Simulation summary

Crystal & Space group & System & Theory & Remark & Result \\
\hline
ScWN3 & P21/m & interstitial N, in equilibrium with the phases into which the crystal would decompose & r2SCAN with HSE06 band edges & further charges may be stable & defect formation enthalpy with the Fermi energy at midgap 1.99 eV \\
BeZnSn2As4 & I-4 & - & r2SCAN meta-GGA & - & ordinary refractive index 3.538; n (E ∥ c) 3.475 \\
tetragonal Cu₂IrZn & P4/mmm & - & DFT (PBEsol) & - & density of states within about 0.2 eV of the Fermi energy 0.479 states/eV per atom; average Fermi velocity 5.173 10⁵ m/s; VRH shear modulus G 75.16 GPa; VRH-averaged elastic modulus E 200.8 GPa; elastic stiffness c11 254.2 GPa; elastic stiffness c12 190.9 GPa \\
monoclinic RhPt₂Ga₈ & C2/m & - & r2SCAN meta-GGA & - & unscreened Drude plasma frequency ħω_p 4.65 eV; minimum unscreened ħω_p over polarizations 4.15 eV; lowest plasmon energy ħω_pl 15.01 eV; Q_LSP (−ε′/ε″) at 633 nm 0.08; solar absorptivity of the opaque material 37 %; VLT (10 nm film) 21 % \\
monoclinic Li₂MgRuO₄ & P2/m & Mg_{Li}× (site 1 of 2), 32-atom supercell, referenced to the pure elements & r2SCAN meta-GGA & - & formation energy -1.00 eV \\
tetragonal CuGaGeTe₄ & I4̄ & - & r2SCAN+rVV10 & - & single-axis rms displacement u_rms (Cu, 0 K) 0.051 Å; single-axis rms displacement u_rms (Ga, 0 K) 0.046 Å; single-axis rms displacement u_rms (Ge, 0 K) 0.043 Å; single-axis rms displacement u_rms (Te, 0 K) 0.040 Å \\
orthorhombic MgPdIn & Pnma & - & r2SCAN meta-GGA & - & calculated band gap 0.00 eV \\
wurtz-stannite Cu₂FeSiS₄ & - & T = 600 K & r2SCAN meta-GGA & - & lattice thermal conductivity 2.8 W m-1 K-1; lattice thermal conductivity κl in the absence of isotopic disorder 2.8 W m-1 K-1; κph with boundary scattering for 100 nm grains 1.7 W m-1 K-1; lattice thermal diffusivity 1.2 mm²/s; volumetric heat capacity at constant volume 2.24 MJ/(m³ K); specific-heat-weighted anharmonic phonon linewidth in percent of frequency 5.1 \\